Calculated properties

crystal & symmetry & theory & WF [eV] \\
\hline
Ti$_{8}$C$_{3}$N$_{2}$(0001) slab & R-3m & DFT-r2SCAN & 4.7 \\